Task: estimate the DFT-PBE result for O4 Se1 Sr1 (I41/a).
Answer: volume of the unit cell 348.0 Å³ and number of atoms in the cell 24

Q: What does DFT-HSE06 give for Ga3 Ir2 Rh1 Zr3 (P-62m)?
A: The volume of the unit cell is 152.6 Å³, the number of atoms in the cell is 9 and the volume per atom is 16.95 Å³.

Task: estimate the WC result for La2NiSi3 (Pmm2).
Answer: volume of the unit cell (6 atoms) 123.2 Å³ and volume per atom 20.54 Å³

Q: What does DFT-PBEsol give for KEuHfNbO6 (F-43m)?
A: The volume of the unit cell (Z = 4) is 528.7 Å³.